Calculations on a (11-20)-oriented CdZn2STe2 surface [P3m1] (6.4 Å thick layer) with r2SCAN yield an E_vac − E_CBM of 3.55 eV.

Calculations on a (1 1 0)-oriented SrTcO3 surface [C2/m] (10.4 Å thick layer) with LDA yield an E_vac − E_CBM of 3.44 eV.

Calculations on a (0 1 0)-oriented ordered Mg0.75Hg0.25S surface [Pmn21] (outermost layer MgHgS2, subsurface Mg2S2, from the bulk band edges) with r2SCAN yield an E_vac − E_CBM of 4.04 eV.

With r²SCAN+rVV10, we obtain for a (01-12)-oriented Rb3Sc2Cl9 surface [R-3c] (outermost layer half a plane of Cl, subsurface Rb, from the bulk band edges) an E_vac − E_CBM of 3.40 eV.

With PBEsol, we obtain for a sheet of HfSn2Se6 an E_vac − E_CBM of 5.57 eV.

With HSE06, we obtain for a (1 0 0)-oriented Ba3Cu3Sc4O12 surface [I4/mcm] (outermost layer 2 O, subsurface Cu, from the bulk band edges) an E_vac − E_CBM of 4.02 eV.

With HSE06, we obtain for a (1 1 0)-oriented CsPSSe2 surface [Immm] (22.7 Å thick layer) an E_vac − E_CBM of 2.99 eV.

Calculations on a (1 1 1)-oriented Ru2HfSi surface [Fm-3m] (outermost layer half a plane of Hf, subsurface Ru, from the bulk band edges) with r2SCAN yield an E_vac − E_CBM of 2.54 eV.